We ran r2SCAN meta-GGA on Ba₇Sn(BO₃)₆ (R3̄) (at 300 K) and found that its lattice contribution to the thermal conductivity is 1.2 W/(m·K), its lattice thermal conductivity without isotope scattering is 1.2 W/(m·K), its κ_L at 100 nm grain size is 1.0 W/(m·K), its lattice contribution to the thermal diffusivity is 0.62 mm²/s, its isochoric heat capacity Cv is 1.94 MJ/(m³ K) and its heat-capacity-weighted anharmonic phonon linewidth as a percentage of frequency is 3.3.

We ran r2SCAN+rVV10 on CsAlP₂Se₂S₅ (C2) and found that its formation energy relative to the convex hull is 7 meV atom⁻¹, its E_coh per atom is 3.66 eV per atom and its mass density is 3.13 g/cm³.

We ran r2SCAN meta-GGA on Ag₄CdHgBr₈ (Amm2) and found that its heat of formation is -0.7 eV per atom.

We ran r2SCAN+U+rVV10 on LiTlMnI₄ (I4̄) and found that its size of the spin moment per manganese atom with spin-orbit interaction included is 4.56 μ_B.

When Mg₂ZnSb₂ (P3m1) is calculated with r2SCAN meta-GGA, the valence-band separation E_v1 − E_v2 is 0.00 eV.

When R-3c Al2O3(01-12) on P3121 GeO2(10-11) is calculated with r2SCAN+rVV10 with HSE06 band edges, the VBM of the film relative to the substrate is 0.602 eV and the CBM of the film relative to the substrate is 3.37 eV.

When Cu₂HgSiTe₄ (Pmn2₁) is calculated with Boltzmann equation in r2SCAN, the off-diagonal fraction κ_OD/κ_L at 300 K (BTE, r2SCAN) is 3.99 %, the ratio of κ_L in the most conductive direction to that in the least conductive at 300 K (Boltzmann transport, r²SCAN) is 1.39, the r2SCAN BTE phonon thermal conductivity κ_ph in the direction of poorest heat conduction at 300 K is 1.77 W/(m·K), the ⟨Γ/ω⟩ (phonon BTE, r2SCAN, 300 K) is 2.26 % and the direction-averaged lattice contribution to the thermal conductivity at 300 K from Boltzmann transport theory at the r2SCAN level is 2.17 W/(m·K).

We ran r2SCAN + SOC on n-type carriers in NaHg₂O₂I (P6₂22) and found that its largest ratio of power factor to scattering time at 300 K is 3.2 ×10¹⁰ W/(m K² s), its largest ratio of power factor to scattering time at 600 K is 8.7 ×10¹⁰ W/(m K² s) and its largest ratio of power factor to scattering time at 900 K is 15 ×10¹⁰ W/(m K² s).

When Ca₂PdAu (P2₁/m) is calculated with r2SCAN meta-GGA, the per-atom electron population of the occupied Pd(4d) states is 9.7, the centroid of the occupied Pd 4d PDOS (E_F = 0) is -2.64 eV, the per-atom electron population of the occupied Au(5d) states is 9.8 and the centroid of the occupied Au 5d PDOS (E_F = 0) is -4.91 eV.

When BaSi₆ON₈ (Imm2) (at 600 K) is calculated with r2SCAN meta-GGA, the phonon frequency at which cumulative κ_lat reaches 50% of the total is 206 1/cm and the phonon frequency at which cumulative κ_lat reaches 90% of the total is 495 1/cm.

We ran r2SCAN meta-GGA on Ti₆CuAl (P6̄m2) and found that its mean Bader effective charge Q_B of Ti is 0.52 e, its mean Bader effective charge Q_B of Cu is -1.67 e and its mean Bader effective charge Q_B of Al is -1.45 e.

When Sr₃LaMn₄O₁₀ (Pm) is calculated with r2SCAN+U, the transport spin polarization P_t is 13 %.

We ran r2SCAN+rVV10 on BaRu₂Sb₂ (I4/mmm) and found that its bare conduction-electron plasma energy E_p is 3.05 eV, its minimum Drude plasma frequency over polarization directions is 2.72 eV, its energy of the lowest-lying plasmon is 11.82 eV, its total solar absorptance of an opaque surface is 53 %, its T_lum (film thickness 10 nm) is 29 % and its width of the hyperbolic frequency range is 0.00 eV.

We ran r2SCAN with HSE06 band edges on a Mg-on-Al substitution in InAlN₂ (I4̄2d) and found that its acceptor level (0/1-) above E_v is 0.67 eV and its acceptor level (0/1-) below E_c is 1.86 eV.

We ran r2SCAN+U on TlPbCeBr6 (P-31c) and found that its saturation magnetisation μ_0M_s is 0.032 T.

We ran r2SCAN meta-GGA on Mn₃Ru (Immm) and found that its heat of formation is -0.1 eV per atom.

When Mg₄PdIn₃ (P4/mmm) is calculated with r2SCAN meta-GGA, the plasma energy ħω_p is 7.47 eV, the square root of the mean-square Fermi velocity is 11.3 ×10⁵ m/s, the product of electrical resistivity ρ and carrier mean free path λ is 10.8 ×10⁻¹⁶ Ω m², the ħω_p,min is 6.42 eV, the ω_p,max is 7.95 eV and the product of resistivity and electron mean free path along the most favourable axis is 9.84 ×10⁻¹⁶ Ω m².

When AgCd₂InS₄ (Pmn2₁) (temperature: 300) is calculated with Boltzmann equation in the hybrid HSE06, the average lattice thermal conductivity at 300 K (HSE06) is 3.45 W/(m·K), the lattice thermal conductivity along the least conductive direction at 300 K (BTE, HSE06) is 3.34 W/(m·K), the max/min LTC anisotropy at 300 K (DFT-HSE06 + BTE) is 1.08, the phonon ⟨Γ/ω⟩ at 300 K (HSE06, BTE) is 1.78 % and the off-diagonal fraction κ_OD/κ_L at 300 K from phonon Boltzmann transport at the HSE06 level is 3.22 %.

We ran r2SCAN meta-GGA on Ca₂Pt₃ZnGa₄ (P4̄m2) and found that its ρλ product along the least favorable axis is 29.1 ×10⁻¹⁶ Ω m².

When K3ReH8 (I-42m) is calculated with r2SCAN meta-GGA, the formation energy relative to the convex hull is 0.0 meV atom⁻¹, the E_coh per atom is 2.72 eV per atom, the mass density is 3.30 g/cm³ and the formation energy with SOC is -0.319 eV per atom.

We ran r2SCAN+D3(BJ) on SnTaS2Te2 (P3m1) and found that its density of states N(E) averaged over approximately E_F ± 0.2 eV is 0.589 states/eV per atom.

We ran PBEsol+D3 on a 2D form of In₂Ga₂S₃Se and found that its electron effective mass is 0.20 m0.

We ran r2SCAN meta-GGA on Co₆Al₅Si (Cmmm) and found that its per-axis rms displacement of Co atoms from equilibrium at 0 K is 0.037 angstrom, its per-axis rms displacement of Al atoms from equilibrium at 0 K is 0.045 angstrom and its per-axis rms displacement of Si atoms from equilibrium at 0 K is 0.046 angstrom.

We ran r2SCAN+rVV10 on lutetium (101̄0) (P6₃/mmc) deposited on germanium monosulfide (100) (Pnma) (remark: this method failed a lab check: work of separation) and found that its work of separation (WoS) is 2.70 J m-2.